- HfFeRuSn (F-43m): r²SCAN bulk modulus B0 176 GPa
- Fr2SbH (Pnma): r2SCAN+rVV10 bulk modulus B0 9 GPa
- TiAu3Al2 (P6_3/mmc): r²SCAN bulk modulus B0 129 GPa
- CaPb2 (R-3m): PBEsol bulk modulus B0 33 GPa
- Mn2Al5 (C2/m): r²SCAN bulk modulus B0 90 GPa
- Bi2AsS2 (C2/m): r2SCAN+rVV10 bulk modulus B0 38 GPa
- pyrite-type CuTe2: r²SCAN bulk modulus B0 55 GPa
- Ho3(SeO3)4F (P6_3mc): r²SCAN bulk modulus B0 59 GPa
- Pd8In2S (P4/mmm): r²SCAN bulk modulus B0 158 GPa
- Ba2Ni(OH)6 (P2_1/c): r2SCAN+U bulk modulus B0 44 GPa
- Ti2RhPtCu2Al2 (P-4m2): r²SCAN bulk modulus B0 179 GPa
- Ba16MoGe16Si15 (R3): r²SCAN bulk modulus B0 51 GPa